compound & symmetry & functional & result \\
\hline
Ba3U2O19As4 & C2/c & r²SCAN + SOC & magnitude of the valence-band spin splitting 0.00 meV; spin-splitting parameter α of the valence band 0.00 eV Å; spin-orbit-induced spin splitting in the conduction band 0.00 meV; linear spin-splitting coefficient of the conduction band 0.00 eV Å \\
MnMg2LuH8 & P-3m1 & r²SCAN + SOC & magnitude of the valence-band spin splitting 0.00 meV; spin-splitting parameter α of the valence band 0.00 eV Å; spin-orbit-induced spin splitting in the conduction band 0.00 meV; linear spin-splitting coefficient of the conduction band 0.00 eV Å \\
GaTeSe2 & P1 & r²SCAN + SOC & magnitude of the valence-band spin splitting 92 meV; spin-orbit-induced spin splitting in the conduction band 83 meV \\
pyrite-type CdS2 & - & r²SCAN + SOC & magnitude of the valence-band spin splitting 0.00 meV; spin-splitting parameter α of the valence band 0.00 eV Å; spin-orbit-induced spin splitting in the conduction band 0.00 meV; linear spin-splitting coefficient of the conduction band 0.00 eV Å \\
In2TlNa3Br6 & C2/m & r²SCAN + SOC & magnitude of the valence-band spin splitting 0.00 meV; spin-splitting parameter α of the valence band 0.00 eV Å; spin-orbit-induced spin splitting in the conduction band 0.00 meV; linear spin-splitting coefficient of the conduction band 0.00 eV Å \\
ThK2Br4Cl2 & C2/m & r²SCAN + SOC & magnitude of the valence-band spin splitting 0.00 meV; spin-splitting parameter α of the valence band 0.00 eV Å; spin-orbit-induced spin splitting in the conduction band 0.00 meV; linear spin-splitting coefficient of the conduction band 0.00 eV Å \\
YSbTe & Pnma & r²SCAN + SOC & magnitude of the valence-band spin splitting 0.00 meV; spin-splitting parameter α of the valence band 0.00 eV Å; spin-orbit-induced spin splitting in the conduction band 0.00 meV; linear spin-splitting coefficient of the conduction band 0.00 eV Å \\
Hf2ON2 & P1 & r²SCAN + SOC & magnitude of the valence-band spin splitting 23 meV; spin-orbit-induced spin splitting in the conduction band 0.00 meV; linear spin-splitting coefficient of the conduction band 0.09 eV Å \\
HfTl2Si2O7 & P2_1/m & r²SCAN + SOC & magnitude of the valence-band spin splitting 0.00 meV; spin-splitting parameter α of the valence band 0.00 eV Å; spin-orbit-induced spin splitting in the conduction band 0.00 meV; linear spin-splitting coefficient of the conduction band 0.00 eV Å \\
C15H15ClN2O3 & P-1 & r²SCAN + SOC & magnitude of the valence-band spin splitting 0.00 meV; spin-splitting parameter α of the valence band 0.00 eV Å; spin-orbit-induced spin splitting in the conduction band 0.00 meV; linear spin-splitting coefficient of the conduction band 0.00 eV Å \\
C4H8N4 & P2_1/c & r²SCAN + SOC & magnitude of the valence-band spin splitting 0.00 meV; spin-splitting parameter α of the valence band 0.00 eV Å; spin-orbit-induced spin splitting in the conduction band 0.00 meV; linear spin-splitting coefficient of the conduction band 0.00 eV Å \\
C12H14MgN4O10 & P-1 & r²SCAN + SOC & magnitude of the valence-band spin splitting 0.00 meV; spin-splitting parameter α of the valence band 0.00 eV Å; spin-orbit-induced spin splitting in the conduction band 0.00 meV; linear spin-splitting coefficient of the conduction band 0.00 eV Å \\